## C6H6N2O2Se in P-1
r2SCAN+rVV10 results
CBM effective mass: 2.22 m_e

## CsSe2Ti in C2/c, monoclinic
r2SCAN+rVV10 results
CBM effective mass: 1.90 m_e

## Li2NiSiO4 in Pc
r2SCAN+U results
CBM effective mass: 22.00 m_e

## Cu2MgSe4Ti in I-4, tetragonal
r2SCAN results
remark: doubtful
CBM effective mass: 1.23 m_e

## GaO2SSb in P4mm, tetragonal
PBEsol results
CBM effective mass: 0.30 m_e

## ordered Al0.5In1.5SSe2 in P1, triclinic
LDA results
CBM effective mass: 0.14 m_e

## CaO6TeZn2 in R3, rhombohedral
GAM results
CBM effective mass: 0.34 m_e

## Xe in Fm-3m, cubic, at a pressure of 8 GPa
LDA results
CBM effective mass: 0.41 m_e

## C14H9NOS in P21, monoclinic
r2SCAN+rVV10 results
CBM effective mass: 12.00 m_e

## H2Te2O3F4 in Fdd2
r2SCAN+rVV10 results
CBM effective mass: 2.50 m_e

## AlNd2O6V in P21/c, monoclinic
r2SCAN+U results
CBM effective mass: 3.60 m_e

## B2GeNiO6 in R-3, rhombohedral
r2SCAN+U results
CBM effective mass: 6.80 m_e

## AgBaGeLiS4 in I-4, tetragonal
r2SCAN results
CBM effective mass: 0.49 m_e

## Cd6S2Se3Te in Pm, monoclinic, under uniaxial strain of +1.6% in the [001] direction
r2SCAN results
CBM effective mass: 0.10 m_e

## Mn2Ni3O24P6W in P1, triclinic
r2SCAN+U results
CBM effective mass: 2.50 m_e

## GaNaS2 in I-42d, tetragonal
TASK results
CBM effective mass: 0.57 m_e